Crystal  Space group  Functional  Result
Ca1 Cu1 P2  Fmm2  r2SCAN meta-GGA  mean Bader basin volume (Ca) 13.3 Å³; mean Bader basin volume (Cu) 12.0 Å³; mean Bader basin volume (P) 23.3 Å³
Br5 I3 Pb4  P3m1  r2SCAN+rVV10  mean Bader basin volume (Pb) 26.0 Å³; mean Bader basin volume (I) 48.6 Å³; mean Bader basin volume (Br) 39.8 Å³